Computed values

According to DFT (r2SCAN), Cs$_{2}$Pu(PO$_{4}$)$_{2}$ in P$\bar{3}$m1 has an electron density of states mass of 16 m_e, an effective density of conduction states at 300 K of 1.6e+21 per cm³, a distance to the next conduction band of its spin of 0.00 eV, a hole mass of 2.5 m_e, a hole density of states mass of 6.6 m_e and an effective density of valence states at 300 K of 4.2e+20 per cm³.

At the DFT (r2SCAN) level, NaEu(CO$_{3}$)$_{2}$ in Pmc2$_{1}$ shows an electron density of states mass of 7.4 m_e, an effective density of conduction states at 300 K of 5.1e+20 per cm³, a distance to the next conduction band of its spin of 0.00 eV, a distance to the conduction bottom of the other spin of 4.17 eV, a hole mass of 7.2 m_e and a hole density of states mass of 5.7 m_e.

According to DFT (r2SCAN), olivine-type NaHoGeO$_{4}$ has an electron density of states mass of 0.44 m_e, an effective density of conduction states at 300 K of 7.3e+18 per cm³, a distance to the next conduction band of 1.19 eV, a hole mass of 3.3 m_e, a hole density of states mass of 6.7 m_e and an effective density of valence states at 300 K of 4.3e+20 per cm³.

At the r2SCAN+rVV10 level, ordered Ba$_{0.5}$Sr$_{0.5}$AgP in P$\bar{3}$m1 shows an electron density of states mass of 3.1 m_e, an effective density of conduction states at 300 K of 1.4e+20 per cm³, a distance to the next conduction band of 0.34 eV, a hole mass of 0.21 m_e, a hole density of states mass of 0.41 m_e and an effective density of valence states at 300 K of 6.6e+18 per cm³.

According to r2SCAN+rVV10, C$_{8}$H$_{9}$BrOS in P$\bar{1}$ has an electron density of states mass of 1.9 m_e, an effective density of conduction states at 300 K of 6.4e+19 per cm³, a distance to the next conduction band of 0.15 eV, a hole mass of 2.6 m_e, a hole density of states mass of 9.1 m_e and an effective density of valence states at 300 K of 6.8e+20 per cm³.

At the DFT (r2SCAN) level, LiCuPtO$_{4}$ in Imma shows an electron density of states mass of 6.0 m_e, an effective density of conduction states at 300 K of 3.7e+20 per cm³, a distance to the next conduction band of its spin of 0.02 eV, a hole mass of 1.7 m_e, a hole density of states mass of 2.2 m_e and an effective density of valence states at 300 K of 8e+19 per cm³.

At the r2SCAN+rVV10 level, C18H14FNO4 in P21 shows an electron density of states mass of 4.3 m_e, an effective density of conduction states at 300 K of 2.3e+20 per cm³, a distance to the next conduction band of 0.13 eV, a hole mass of 32 m_e, a hole density of states mass of 13 m_e and an effective density of valence states at 300 K of 1.1e+21 per cm³.

According to r2SCAN+rVV10, RbEuBr$_{3}$ in I4/mcm has an electron density of states mass of 0.23 m_e, an effective density of conduction states at 300 K of 2.8e+18 per cm³, a distance to the next conduction band of its spin of 0.44 eV, a distance to the conduction bottom of the other spin of 0.10 eV, a hole mass of 19 m_e and a hole density of states mass of 15 m_e.

At the r2SCAN+rVV10 level, C$_{10}$H$_{4}$N$_{4}$S$_{4}$ in P2$_{1}$/c shows an electron density of states mass of 4.9 m_e, an effective density of conduction states at 300 K of 2.7e+20 per cm³, a distance to the next conduction band of 0.00 eV, a hole mass of 1.2 m_e, a hole density of states mass of 2.5 m_e and an effective density of valence states at 300 K of 9.8e+19 per cm³.

At the r2SCAN+rVV10 level, ordered Rb$_{0.5}$K$_{1.5}$PaSe$_{3}$ in C2/m shows an electron density of states mass of 9.3 m_e, an effective density of conduction states at 300 K of 7.1e+20 per cm³, a distance to the next conduction band of its spin of 0.06 eV, a hole density of states mass of 20 m_e, an effective density of valence states at 300 K of 2.3e+21 per cm³ and a distance to the next valence band of its spin of 0.06 eV.

At the DFT (r2SCAN) level, ordered Na$_{0.5}$Li$_{0.5}$TbSe$_{2}$ in Imma shows an electron density of states mass of 0.69 m_e, an effective density of conduction states at 300 K of 1.4e+19 per cm³, a distance to the next conduction band of 0.00 eV, a hole mass of 1.0 m_e, a hole density of states mass of 1.8 m_e and an effective density of valence states at 300 K of 6e+19 per cm³.

According to r2SCAN+rVV10, Na$_{2}$Li$_{2}$SrBi$_{2}$ in R$\bar{3}$m has an electron density of states mass of 0.098 m_e, an effective density of conduction states at 300 K of 7.7e+17 per cm³, a distance to the next conduction band of 1.66 eV, a hole mass of 0.45 m_e, a hole density of states mass of 1.4 m_e and an effective density of valence states at 300 K of 4.3e+19 per cm³.

At the r2SCAN+rVV10 level, K$_{3}$TlCe$_{2}$S$_{6}$ in C2/m shows an electron density of states mass of 37 m_e, an effective density of conduction states at 300 K of 5.7e+21 per cm³, a distance to the next conduction band of 0.00 eV, a hole mass of 2.2 m_e, a hole density of states mass of 2.3 m_e and an effective density of valence states at 300 K of 9e+19 per cm³.

At the DFT (r2SCAN) level, BaCu$_{2}$(AsO$_{4}$)$_{2}$ in P2$_{1}$/c shows an electron density of states mass of 10 m_e, an effective density of conduction states at 300 K of 8.5e+20 per cm³, a distance to the next conduction band of its spin of 0.00 eV, a hole mass of 9.6 m_e, a hole density of states mass of 11 m_e and an effective density of valence states at 300 K of 8.9e+20 per cm³.

At the DFT (r2SCAN) level, KBaCoH$_{6}$ in F$\bar{4}$3m shows an electron density of states mass of 2.5 m_e, an effective density of conduction states at 300 K of 9.8e+19 per cm³, a distance to the next conduction band of 1.90 eV, a hole mass of 50 m_e, a hole density of states mass of 47 m_e and an effective density of valence states at 300 K of 8.2e+21 per cm³.

According to DFT (r2SCAN), Cs$_{2}$NaRuOF$_{5}$ in I4mm has an electron density of states mass of 17 m_e, an effective density of conduction states at 300 K of 1.7e+21 per cm³, a distance to the next conduction band of its spin of 0.00 eV, a hole density of states mass of 27 m_e, an effective density of valence states at 300 K of 3.5e+21 per cm³ and a distance to the next valence band of its spin of 0.31 eV.

According to r2SCAN+rVV10, Rb2NaAsCl6 in I4/m has an electron density of states mass of 1.9 m_e, an effective density of conduction states at 300 K of 6.6e+19 per cm³, a distance to the next conduction band of 0.64 eV, a hole mass of 3.1 m_e, a hole density of states mass of 5.8 m_e and an effective density of valence states at 300 K of 3.5e+20 per cm³.

According to DFT (r2SCAN), TlBa$_{3}$IrO$_{6}$ in R$\bar{3}$c has an electron density of states mass of 0.83 m_e, an effective density of conduction states at 300 K of 1.9e+19 per cm³, a distance to the next conduction band of 0.12 eV, a hole mass of 2.6 m_e, a hole density of states mass of 6.0 m_e and an effective density of valence states at 300 K of 3.7e+20 per cm³.